{"formula": "Cd₂Si₂AsP₃", "sg": "C2", "case": "conduction electrons", "xc": "r2SCAN+SOC", "maximum PF/τ at 300 K with a Seebeck coefficient of at least 100 μV/K in magnitude [×10¹⁰ W/(m K² s)]": 3.0, "maximum PF/τ at 600 K with a Seebeck coefficient of at least 100 μV/K in magnitude [×10¹⁰ W/(m K² s)]": 23}
{"formula": "La₅Ag₄In", "sg": "P4/mmm", "xc": "r²SCAN", "calculated VBM–CBM gap [eV]": 0.00}
{"formula": "PdNi₂In", "sg": "P4/mmm", "xc": "GGA-PBEsol", "electronic density of states near the Fermi level (within about 0.2 eV) [states/eV per atom]": 1.015, "Fermi velocity averaged over the Fermi surface [10⁵ m/s]": 2.537, "degree of spin polarisation around EF [%]": -42.89, "Voigt–Reuss–Hill shear modulus [GPa]": 64.13, "Hill Young's modulus EH [GPa]": 171.2, "elastic constant C11 [GPa]": 231.4}
{"formula": "C₆H₁₆CoN₁₀O₈", "sg": "P-1", "xc": "r2SCAN+rVV10", "valence band edge splitting ΔEv between spin channels [eV]": 0.67, "onset of opposite-spin states above the bottom of the conduction band [eV]": 0.96}
{"formula": "SrNi₂Ir", "sg": "R3m", "xc": "r²SCAN", "unscreened plasma energy of the conduction electrons [eV]": 2.65, "smallest principal Drude plasma energy ħω_p [eV]": 1.43, "lowest plasmon frequency [eV]": 7.52, "plasmonic quality factor −ε1/ε2 at 633 nm": 0.40, "αs (opaque sample) [%]": 43}
{"formula": "LaCuHf₂N₄", "sg": "Cmcm", "xc": "HSE", "calculated VBM–CBM gap [eV]": 1.09}
{"formula": "CdAlBiTe", "sg": "R3m", "case": "conduction electrons", "xc": "HSE06+SOC", "absolute Seebeck coefficient S(T = 900 K) at doping level N = 1e+18 cm⁻³ [μV/K]": -95, "absolute Seebeck coefficient S(T = 900 K) at doping level N = 1e+19 cm⁻³ [μV/K]": -103}
{"formula": "(013) BaNd₂CoO₅ surface", "sg": "Immm", "xc": "r²SCAN", "surface energy γ [J m⁻²]": 0.90}